Simulation summary

Formula; Symmetry; Method; Maximum local moment m_max [Bohr magnetons]; Volume magnetization μ0M [T]; Absolute value of the spin polarization at EF [%]; Energetic preference for ferromagnetism over the lowest-lying alternative ordering [meV per magnetic atom]
AuCr2SbO4; P3; r²SCAN+U+rVV10; 2.40; 0.00; 1; -65